Computed values

When trigonal BrSbTe [P3m1, No. 156] is calculated with LDA, the unit cell volume is 93.95 Å³, the number of formula units Z is 1 and the volume per atom is 31.32 Å³. We ran MACE-MPA-0 (machine-learned potential) on Co6Ag [C2/m] and found that its volume of the unit cell is 168.4 Å³, its number of formula units Z is 2 and its volume per atom is 12.03 Å³. We ran GGA-PBEsol on hexagonal tantalum(III) nitride [P63mc, No. 186] and found that its unit-cell volume (Z = 2) is 51.09 Å³. When monoclinic AlAs2Ga3P2 [Cm, No. 8] is calculated with r2SCAN+D3(BJ)-ATM, the volume of the conventional unit cell is 340.7 Å³ and the number of formula units Z is 2. When cubic NbO6Pb2Zr [Fm-3m, No. 225] is calculated with SevenNet-0 (machine-learned potential), the volume of the conventional unit cell (Z = 4) is 575.8 Å³. When tetragonal GdGePt3 [P4/nmm, No. 129] is calculated with PBE+U, the volume of the unit cell is 188.8 Å³ and the number of atoms in the cell is 10. We ran revPBE on tetragonal BaIn4Si3 [P4/mmm, No. 123] and found that its unit cell volume is 217.8 Å³ and its number of formula units Z is 1. We ran PET-OMAD-S (machine-learned potential) on tetragonal Al3AuGa3La [P4mm, No. 99] and found that its unit-cell volume (Z = 1) is 155.1 Å³.